Computed values

Crystal  Space group  Theory  Remark  Result  observed
MgPb3Br8  #166  r2SCAN+rVV10  -  convex hull distance ΔE_hull 48 meV per atom; cohesive energy 3.09 eV atom⁻¹; density 5.31 g cm⁻³; formation enthalpy with spin-orbit coupling -1.100 eV atom⁻¹  -
Na2Se2  #194  r2SCAN+rVV10  -  convex hull distance ΔE_hull 0.0 meV per atom; cohesive energy 2.90 eV atom⁻¹; density 3.43 g cm⁻³  density 3.35 g/cm³ (Li2O2 type)
NpGa2PbCl8  #10  r2SCAN+rVV10  -  convex hull distance ΔE_hull 188 meV per atom; cohesive energy 3.54 eV atom⁻¹; density 3.92 g cm⁻³; formation enthalpy with spin-orbit coupling -1.458 eV atom⁻¹  -
Ho2SmLi3S6  #12  r2SCAN  4f levels left out  convex hull distance ΔE_hull 2 meV per atom; density 4.66 g cm⁻³  -
MoMgSr2N4  #59  r2SCAN  -  convex hull distance ΔE_hull 40 meV per atom; cohesive energy 4.80 eV atom⁻¹; density 4.52 g cm⁻³  -
CoMgCl4  #10  r2SCAN+U+rVV10  -  convex hull distance ΔE_hull 3 meV per atom; density 2.91 g cm⁻³  -
Fe6V12O35  P1  r2SCAN+U  -  convex hull distance ΔE_hull 3 meV per atom; density 4.08 g cm⁻³  -
MgGe2Br6  C2/m  r2SCAN+rVV10  -  convex hull distance ΔE_hull 14 meV per atom; cohesive energy 3.02 eV atom⁻¹; density 4.21 g cm⁻³  -
Li5NiOF5  P4/mmm  r2SCAN+U  -  convex hull distance ΔE_hull 37 meV per atom; density 3.41 g cm⁻³  -
KCeNbO5  C2/c  r2SCAN  -  convex hull distance ΔE_hull 115 meV per atom; cohesive energy 6.20 eV atom⁻¹; density 4.12 g cm⁻³  -
Cr2ZnO4  #227  r2SCAN+U  -  convex hull distance ΔE_hull 0.0 meV per atom; density 5.36 g cm⁻³  density 5.367 g/cm³
T′-CuPr2O4  -  r2SCAN+U  4f levels left out  convex hull distance ΔE_hull 0.0 meV per atom; density 6.91 g cm⁻³; net magnetic moment excluding 4f moments 0.00 μB per formula unit  -
Hf2Pb4Sb2O13  #44  r2SCAN  -  convex hull distance ΔE_hull 0.0 meV per atom; cohesive energy 5.30 eV atom⁻¹; density 8.98 g cm⁻³; formation enthalpy with spin-orbit coupling -2.091 eV atom⁻¹  -
KPCl6  #216  r2SCAN+rVV10  -  convex hull distance ΔE_hull 29 meV per atom; cohesive energy 2.70 eV atom⁻¹; density 2.23 g cm⁻³  -
Ge3O4  P42/mbc  r2SCAN  -  convex hull distance ΔE_hull 100 meV per atom; cohesive energy 4.74 eV atom⁻¹; density 5.13 g cm⁻³  -
Sr2(CN2)Cl2  C2/m  r2SCAN  -  convex hull distance ΔE_hull 0.0 meV per atom; cohesive energy 5.16 eV atom⁻¹; density 3.20 g cm⁻³  -